DFT results

Compound & Symmetry & Method & Result \\
\hline
MnTcI$_{6}$ & P-31m & r2SCAN+U+rVV10 & cell volume (8 atoms) 291.0 Å³; volume per atom 36.38 Å³ \\
TaVSi$_{2}$Sb$_{2}$ & P4mm & GGA-PBEsol & cell volume (6 atoms) 101.7 Å³ \\
Y$_{2}$ReFe$_{3}$ & P6$_{3}$/mmc & r²SCAN & cell volume (12 atoms) 207.6 Å³ \\
Na$_{2}$LiAlF$_{6}$ & P2$_{1}$/c & r²SCAN & cell volume (20 atoms) 206.8 Å³; volume per atom 10.34 Å³ \\
Fe$_{7}$TiO$_{12}$ & Cm & r2SCAN+U & cell volume (80 atoms) 866.4 Å³ \\
alpha-MnAs & P63/mmc & OFR2 & cell volume (4 atoms) 63.32 Å³ \\
BiPd & P63/mmc & PET-MAD-S 1.6 (machine-learned potential) & cell volume 90.56 Å³; number of atoms in the cell 4 \\
Au2AgPd5In2 & Pm & GGA-PBEsol & cell volume 164.5 Å³; number of atoms in the cell 10; volume per atom 16.45 Å³ \\
Sc$_{2}$Zn$_{2}$AsSbO$_{2}$ & P4mm & GGA-PBEsol & cell volume 129.9 Å³; number of atoms in the cell 8 \\
Lu$_{2}$HfN$_{3}$ & P-3m1 & GGA-PBEsol & cell volume (Z = 1) 74.01 Å³ \\
PdAu7 & Fm-3m & r²SCAN & cell volume (32 atoms) 549.4 Å³; volume per atom 17.17 Å³ \\
CdZn$_{2}$O$_{3}$ & Cmc2$_{1}$ & GGA-PBE & cell volume (24 atoms) 329.1 Å³ \\
WP & P63/mmc & PET-OMat-S (machine-learned potential) & cell volume 72.14 Å³; number of atoms in the cell 4; volume per atom 18.04 Å³ \\
HfIn$_{2}$Al & I-4m2 & HISS & cell volume (Z = 2) 162.6 Å³ \\
Mo$_{3}$S$_{4}$Se$_{2}$ & Cm & PET-OMAD-S+D3(BJ) (machine-learned potential) & cell volume 305.7 Å³; number of formula units Z 2; volume per atom 16.98 Å³ \\
BSb & P63mc & r²SCAN & cell volume (Z = 2) 72.20 Å³; volume per atom 18.05 Å³ \\
Cs2NaAsS4 & C2/m & r2SCAN+rVV10 & cell volume 991.0 Å³; number of formula units Z 4 \\
TiCuB & Cmcm & GGA-PBEsol & cell volume 127.4 Å³; number of atoms in the cell 12; volume per atom 10.62 Å³ \\
VSi & Fm-3m & CHGNet 0.3.0 (machine-learned potential) & cell volume (Z = 4) 117.8 Å³ \\
ScIrTe$_{6}$ & R-3 & r²SCAN & cell volume (hexagonal axes, Z = 3) 746.9 Å³ \\
Th$_{5}$Sn$_{3}$ & I4/mcm & GGA-PBE & cell volume 980.8 Å³; number of atoms in the cell 32 \\
Ag$_{2}$GaSbSe$_{4}$ & Cmme & r²SCAN & cell volume 708.3 Å³; number of atoms in the cell 32 \\
SnZrS$_{4}$ & P2/m & r2SCAN+rVV10 & cell volume (Z = 1) 138.6 Å³; volume per atom 23.10 Å³ \\
Y$_{2}$Zn$_{2}$Te & P-6m2 & r²SCAN & cell volume 121.9 Å³; number of formula units Z 1 \\
ordered PbS$_{0.5}$Se$_{0.5}$ & Pmn2$_{1}$ & DFT-LDA & cell volume 206.1 Å³; number of atoms in the cell 8 \\
Cd$_{2}$SnGeP$_{4}$ & I-4 & GGA-PBEsol & cell volume 375.5 Å³; number of formula units Z 2; volume per atom 23.47 Å³ \\
Mg15Os6Sb2H36 & P-3m1 & r²SCAN & cell volume (Z = 1) 571.7 Å³ \\
PuCoC$_{2}$ & Amm2 & r²SCAN & cell volume (8 atoms) 98.40 Å³ \\
MnCoSn4 & I4/m & r²SCAN & cell volume 485.3 Å³; number of formula units Z 4; volume per atom 20.22 Å³ \\
Cd6Se5S & P31m & r²SCAN & cell volume 339.1 Å³; number of formula units Z 1; volume per atom 28.26 Å³ \\
Na$_{2}$YTe$_{2}$F & Cmmm & WC & cell volume 335.0 Å³; number of atoms in the cell 12; volume per atom 27.91 Å³ \\
PtZr2S3Te3 & Cm & DFT-LDA & cell volume (18 atoms) 407.5 Å³ \\